DFT results

With DFT-PBEsol, we obtain for C15 LaPt2 (space group Fd-3m) a cell volume V of 465.4 Å³ and a number of atoms in the cell of 24. With DFT (r2SCAN), we obtain for Be6Si5O12 (space group I-43m) a cell volume V (Z = 2) of 453.6 Å³. With DFT-PBE, we obtain for cristobalite-like BPO4 a cell volume V of 132.0 Å³ and a number of formula units Z of 2. Calculations on PrCuAl2 (space group R-3m) with DFT (r2SCAN) yield a cell volume V (hexagonal axes, 36 atoms) of 688.3 Å³. Calculations on FeMoSe4 (space group P2/c) with PET-OMat-S (machine-learned potential) yield a cell volume V of 222.5 Å³ and a number of atoms in the cell of 12. Calculations on Li8Ba3Ca3Si4N12 (space group C2/m) with r²SCAN+rVV10 yield a cell volume V of 1453 Å³, a number of formula units Z of 4 and a volume per atom of 12.11 Å³. With DFT (r2SCAN), we obtain for Y3CBi (space group P63/mmc) a cell volume V of 244.9 Å³ and a number of atoms in the cell of 10. Calculations on Pb3MgSe4 (space group R-3m) with DFT-PBEsol yield a cell volume V (hexagonal axes) of 633.3 Å³ and a number of formula units Z of 3. Calculations on TiV3N4 (space group Pm-3m) with SCAN yield a cell volume V of 70.29 Å³ and a number of atoms in the cell of 8. With vdW-DF2, we obtain for γ′-Ni3Al (space group Pm-3m) a cell volume V (4 atoms) of 48.23 Å³. Calculations on LaPdCuZn (space group R3m) with hybrid DFT (HSE06) yield a cell volume V (hexagonal axes, Z = 3) of 245.5 Å³. With DFT-PBE, we obtain for LuPtIn (space group P-62m) a cell volume V (9 atoms) of 191.6 Å³ and a volume per atom of 21.29 Å³. Calculations on KHf2Cl6 (space group P-31m) with hybrid DFT (HSE06) yield a cell volume V (9 atoms) of 251.0 Å³ and a volume per atom of 27.89 Å³. Calculations on SrPb2SiCl2 (space group C2/m) with DFT (r2SCAN) (remark: doubtful) yield a cell volume V (Z = 2) of 385.5 Å³. Calculations on Sn (space group Fm-3m) with GFN1-xTB (tight binding) yield a cell volume V of 80.47 Å³ and a number of atoms in the cell of 4. With MACE-MPA-0 (machine-learned potential), we obtain for IrNiSi (space group F-43m) a cell volume V of 171.9 Å³, a number of atoms in the cell of 12 and a volume per atom of 14.32 Å³.